First-principles data

compound  symmetry  case  measured  method  remark  calculated band gap [eV]
Ir  -  -  band gap 0 eV (fcc, a metal, no gap)  MN12-SX  -  0.00
chalcopyrite CuInSe2  -  uniaxial [110] strain of +0.8%  unstrained CuInSe2 (chalcopyrite, I-42d): band gap 1.02 eV  HSE06 hybrid DFT  -  0.76
FePd6Au  No. 225  -  -  r2SCAN meta-GGA  -  0.00
MgZr2Mo  No. 123  uniaxial [001] strain of +2.25%  -  MN12-SX  -  0.00
Lu2Au2In  P4/mbm  -  -  r2SCAN meta-GGA  -  0.00
C5H4ClGeNOS  No. 14  -  -  HSE06 hybrid DFT  -  3.67
ZrSi2O6  No. 15  -  -  HSE06 hybrid DFT  -  5.88
Bi12In3CrO28  No. 1  -  -  HSE06 hybrid DFT  -  0.99
Ga1.75Co0.25O3  No. 12  chemically disordered alloy  -  HSE06 hybrid DFT  -  3.19
Ba2Mg0.25Zn0.75TeO6  No. 225  chemically disordered alloy  -  HSE06 hybrid DFT  -  2.89
Al4CO4  Cmc21  -  -  DFT (PBEsol)  -  3.77
K2Cu2US4  No. 12  -  -  r2SCAN meta-GGA  -  0.58
YV0.75Fe0.25O3  No. 62  chemically disordered alloy  -  HSE06 hybrid DFT  -  2.14
ScAuO2  P63/mmc  -0.5% biaxial strain in the (0001) plane  -  HSE06 hybrid DFT  -  2.96
Y3GaSe2  No. 12  -  -  HSE06 hybrid DFT  -  0.00
FeRh4AgGa2  P4/mmm  -  -  r2SCAN meta-GGA  -  0.00
Sn2ZrS3Te3  No. 156  uniaxial [11-20] strain of +1.6%  -  DFT-LDA  -  0.00
Ti3Pt4Bi2Sb2  No. 121  -  -  HSE06 hybrid DFT  -  0.96
Li5MnCl8  Cmmm  -  -  HSE06 hybrid DFT  -  1.97
CsHoS2  No. 166  -  -  HSE06 hybrid DFT  4f levels left out  2.99
Cs2Mg2BiP  No. 99  -  -  HSE06 hybrid DFT  -  1.37
YBi3Se6  No. 11  -  -  HSE06 hybrid DFT  -  1.40
TaTi3P4  C2  -  -  BEEF-vdW  -  0.00
CdGeN2  No. 122  biaxial ε_∥ = +0.8%, (001) plane  -  DFT-LDA  -  0.88